Simulation summary

According to r2SCAN, GeSn2Te2Se in C2 has a cell volume V (24 atoms) of 717.5 Å³ and a volume per atom of 29.90 Å³.
According to PBEsol, orthorhombic Co-Pt-Ni compound CoPt5Ni6 in Immm has a cell volume V of 299.8 Å³, a number of atoms in the cell of 24 and a volume per atom of 12.49 Å³.
At the MACE-MPA-0 (machine-learned potential) level, hexagonal Al-Ti compound AlTi in P63/mmc shows a cell volume V (4 atoms) of 65.79 Å³.
According to LDA, orthorhombic ZrScNi4Si4 (zirconium scandium nickel silicide) in Cmmm has a cell volume V (20 atoms) of 262.3 Å³.
According to r2SCAN, Mg2RhGa6 in P-3m1 has a cell volume V (Z = 1) of 154.1 Å³.
According to PBEsol, YTlSeTe in P-6m2 has a cell volume V of 242.1 Å³ and a number of atoms in the cell of 8.
At the r2SCAN level, Mg8S4Se3Te in P3m1 shows a cell volume V of 402.4 Å³ and a number of formula units Z of 1.
According to r2SCAN, CaAc2Si2 in P4/mbm has a cell volume V (Z = 2) of 302.6 Å³.
According to PET-OMAD-S (machine-learned potential), orthorhombic Ta-Nb-W-Ru compound Ta2NbWRu2 in Cmmm has a cell volume V of 189.9 Å³, a number of formula units Z of 2 and a volume per atom of 15.83 Å³.
At the r2SCAN+rVV10 level, Hf2CoPtGe2 in P3m1 shows a cell volume V of 98.10 Å³ and a number of atoms in the cell of 6.
According to r2SCAN+rVV10, hexagonal YZrI6 (yttrium zirconium iodide) in P-62m has a cell volume V of 652.6 Å³ and a number of atoms in the cell of 16.
According to PBEsol, c-BN has a cell volume V of 46.95 Å³ and a number of formula units Z of 4.
At the vdW-DF-cx level, orthorhombic HfRhSi (hafnium rhodium silicide) in Pnma shows a cell volume V (12 atoms) of 185.9 Å³.
According to HSE06, tetragonal Sc-Ti-Pd-Al compound ScTiPd4Al2 in P4/mmm has a cell volume V of 123.8 Å³ and a number of atoms in the cell of 8.
According to HSEsol, cubic Rb2GeBr6 in Fm-3m has a cell volume V (Z = 4) of 1140 Å³.
According to PBEsol, LaReSi2 in Cmcm has a cell volume V (Z = 4) of 303.5 Å³ and a volume per atom of 18.97 Å³.
According to r2SCAN, orthorhombic Y4Te3Se5 in Fmm2 has a cell volume V of 1219 Å³ and a number of formula units Z of 4.
According to HSE06, monoclinic Ho2MgGeO6 in P21/c has a cell volume V (Z = 2) of 215.8 Å³ and a volume per atom of 10.79 Å³.
At the r2SCAN level, tetragonal PtS (platinum sulfide) in P42/m shows a cell volume V of 275.2 Å³ and a number of atoms in the cell of 16.
According to GFN1-xTB (tight binding), omega-phase Ti has a cell volume V (3 atoms) of 54.55 Å³.
According to PET-MAD-S 1.6 (machine-learned potential), cubic InB3P4 in P-43m has a cell volume V (8 atoms) of 119.1 Å³.
According to r2SCAN+rVV10, rhombohedral Pd4As3Se5 in R3 has a cell volume V (hexagonal axes, 36 atoms) of 694.1 Å³.
According to optB88-vdW, monoclinic Mo4Se5Te3 in Cm has a cell volume V of 573.0 Å³ and a number of formula units Z of 2.
According to PBEsol, rhombohedral Mg2STe in R3m has a cell volume V (hexagonal axes) of 330.5 Å³ and a number of formula units Z of 3.